DFT results

Q: What does PET-OMAD-S (machine-learned potential) give for cubic perovskite sodium trifluorozincate (remark: without LO-TO splitting)?
A: The highest phonon wavenumber at q = 0 (without LO–TO splitting) is 470 cm-1.

Task: estimate the G0W0 from r2SCAN result for BaAlSi5O2N7 (space group #1).
Answer: calculated minimum direct gap minus fundamental gap from G0W0, excluding exciton binding 0.61 eV

Q: What does PBEsol give for LaPt3Cd4 (space group P4/mmm)?
A: The ΔEf is -0.47 eV/atom.

Task: estimate the PBE result for brezinaite (Cr3S4) (space group C2/m).
Answer: maximum atomic magnetic moment μ_max 2.83 μ_B, net magnetization 0.00 T, magnitude of the spin polarization at the Fermi level 0.0 % and energy of the lowest non-ferromagnetic order relative to the ferromagnetic state -104 meV per magnetic atom
When it is measured, the ordered moment is 2.3 μB (monoclinic, for Cr, neutron diffraction).